Computed values

Formula, Symmetry, Functional, Result
Ba15SrCu16O24, Cm, r2SCANh, unit cell volume 2339 Å³; number of formula units Z 2
K₄Na₂PBi, "P-6m2, #187", PET-MAD-S 1.6 (machine-learned potential), unit cell volume (Z = 1) 279.3 Å³; volume per atom 34.91 Å³
GaAlLi₂Se₄, "I-4, #82", PET-OMAD-S (machine-learned potential), unit cell volume 367.0 Å³; number of atoms in the cell 16; volume per atom 22.94 Å³
AlGaNAs, "P222₁, #17", r2SCAN+rVV10, unit cell volume 127.5 Å³; number of atoms in the cell 8